Computed values

Sr₂AlRuO₆ in Fm3̄m
functional: DFT (r2SCAN)
unit cell volume (40 atoms): 456.4 Å³

Zn₄SSe₂Te in Cm
functional: SevenNet-0 (machine-learned potential)
cell volume V: 386.5 Å³
number of formula units Z: 2

Ca₄CdAs in P4/mmm
functional: DFT (r2SCAN)
cell volume: 194.4 Å³
number of formula units Z: 1
volume per atom: 32.40 Å³

CdIn2S4 in Fd-3m
functional: vdW-DF-cx
conventional cell volume: 1287 Å³
number of formula units Z: 8

Hf₈CN in Fm3̄m
functional: DFT (r2SCAN)
volume of the unit cell (40 atoms): 741.5 Å³
volume per atom: 18.54 Å³

NbW4Cr5 in P4/mmm
functional: hybrid DFT (HSE06)
cell volume (10 atoms): 137.0 Å³

K₅NaO₂Po in P4/mmm
functional: PET-MAD-S 1.6 (machine-learned potential)
unit cell volume: 283.9 Å³
number of formula units Z: 1

Ag₃In₃Sb₂ in Pmm2
functional: MACE-MPA-0 (machine-learned potential)
cell volume V: 212.5 Å³
number of formula units Z: 1
volume per atom: 26.57 Å³

SrPdAl₃ in I4mm
functional: DFT (r2SCAN)
unit cell volume (10 atoms): 208.9 Å³

K₃NaTeSeO₈ in P3m1
functional: DFT-PBEsol
volume of the conventional unit cell: 234.1 Å³
number of atoms in the cell: 14

Ti6O in P-31m
functional: DFT (r2SCAN)
unit cell volume (7 atoms): 106.6 Å³

zinc-blende CdS in F-43m
functional: PBE+D3
cell volume V (Z = 4): 200.6 Å³

Hf₆RuSb₂ in P6̄2m
functional: DFT (r2SCAN)
volume of the conventional unit cell: 188.8 Å³
number of formula units Z: 1

Al3InGa2P3As3 in Cm
functional: revPBE+D3(BJ)
volume of the conventional unit cell: 526.9 Å³
number of formula units Z: 2
volume per atom: 21.95 Å³

HfZrMo₄N₆ in C2/m
functional: DFT (r2SCAN)
volume of the conventional unit cell: 260.8 Å³
number of formula units Z: 2

La₃Cu₄Al₂ in C2/m
functional: DFT (r2SCAN)
cell volume: 383.8 Å³
number of formula units Z: 2
volume per atom: 21.32 Å³